Calculated properties

crystal	symmetry	system	theory	remark	result
InGa2P2Sb	Imm2	(010) face, 8.2-Å-thick slab	DFT (PBEsol)	-	surface formation energy 0.64 J m-2
Na3EuBr6	R3	-	r²SCAN+rVV10 shifted to the HSE06 gap	-	calculated offset of the absorption onset above the band gap 0.08 eV; direct optical absorption onset E_onset at 10 μm⁻¹ 1.63 eV; optical absorption coefficient for vertical transitions at a wavelength of 589 nm 9.0 per μm; ideal PCE at 0.5 μm absorber thickness (direct transitions only) 29.1 %
Hf5Se	C2/m	(001) face	r2SCAN meta-GGA	-	surface formation energy 0.91 J m-2
full-Heusler Fe2TiSi	-	-	r2SCAN meta-GGA	-	mass per unit volume 6.94 g cm⁻³; energy above the lowest-energy combination of other phases -36 meV per atom; cohesive energy 5.19 eV per atom
Rb3FeO3	C2/m	-	r2SCAN meta-GGA	-	magnetic moment 0.00 μB per atom
wurtzite gallium(III) arsenide	P63mc	under +3.6% shear between [0001] and [1-100]	v2-sregTM	-	median optical transition energy 3.892 eV
yttrium orthoaluminate	R32	-	optB88-vdW	-	calculated lowest direct band-gap energy E_dir 4.362 eV
Cs2CaGeBr6	Fm-3m	-	r²SCAN+rVV10	-	energy above the ground-state hull 28 meV per atom; cohesive energy 3.39 eV per atom; mass per unit volume 4.07 g cm⁻³
K2CaMgAs2	P-4m2	Si atom occupying an As lattice site, 1 out of 8	DFT-LDA	doubtful: it includes the strain energy of another functional's geometry	substitution energy E_sub 2.66 eV
C4H14CdCl4N2	P21/c	-	r²SCAN+rVV10	-	C44 10.3 GPa; C55 11.3 GPa; C66 7.0 GPa; C15 -6.5 GPa; C25 -0.2 GPa; C35 -0.9 GPa
KLiCeBr6	P-31c	-	r²SCAN+rVV10	-	n-type DOS effective mass 38 m0; conduction band effective density of states Nc at room temperature 5.9e+21 cm⁻³; energy separation to the next conduction band 0.00 eV; effective mass (holes) 10 m0; hole DOS mass mdh 20 m0; hole effective density of states (Nv) at room temperature 2.2e+21 cm⁻³
HfGe	Fm-3m	-	PBEsol + SOC	-	ħω_ph at 50% of cumulative ρ(77 K) 8.3 meV